Calculations on Ba4TeSe3 (Pmmm) with r²SCAN+rVV10 and r²SCAN yield a position of the strongest Raman peak of 136 cm-1, a strongest Raman peak area as % of total spectral area of 64, an absolute Raman efficiency of the dominant peak of 9.7 ×10⁻⁹ per cm per sr, a total Raman efficiency S_tot of 15 ×10⁻⁹ per cm per sr and an orientationally averaged clamped-ion permittivity of 4.96.
With r2SCAN, we obtain for Na₆ZnS₄ (P6₃mc, no. 186) a position of the strongest Raman peak of 176 cm-1, a strongest Raman peak area as % of total spectral area of 18, an absolute Raman efficiency of the dominant peak of 43 ×10⁻⁹ per cm per sr, a total Raman efficiency S_tot of 240 ×10⁻⁹ per cm per sr and an orientationally averaged clamped-ion permittivity of 3.61.
With r²SCAN+rVV10 and r²SCAN, we obtain for Ge2SeS (Pmc21) a position of the strongest Raman peak of 176 cm-1, a strongest Raman peak area as % of total spectral area of 26, an absolute Raman efficiency of the dominant peak of 16000 ×10⁻⁹ per cm per sr, a total Raman efficiency S_tot of 62000 ×10⁻⁹ per cm per sr and an orientationally averaged clamped-ion permittivity of 11.83.
Calculations on BaGe₆N₈ (Imm2, no. 44) with r2SCAN yield a position of the strongest Raman peak of 593 cm-1, a strongest Raman peak area as % of total spectral area of 21, an absolute Raman efficiency of the dominant peak of 130 ×10⁻⁹ per cm per sr, a total Raman efficiency S_tot of 610 ×10⁻⁹ per cm per sr and an orientationally averaged clamped-ion permittivity of 5.12.